When rhombohedral CaGa2As2 in R-3m is calculated with DFT (PBE), the cell volume V (hexagonal axes) is 356.0 Å³, the number of atoms in the cell is 15 and the volume per atom is 23.73 Å³.
When rhombohedral Mg2HfTiO6 in R3 is calculated with r2SCANh, the cell volume (hexagonal axes) is 321.3 Å³ and the number of formula units Z is 3.
When tetragonal Mg2SSe in P-4m2 is calculated with SevenNet-0 (machine-learned potential), the unit cell volume is 100.1 Å³, the number of formula units Z is 1 and the volume per atom is 25.02 Å³.
We ran DFT (PBEsol) on tetragonal VWO5 in I4mm and found that its unit-cell volume is 229.6 Å³ and its number of atoms in the cell is 14.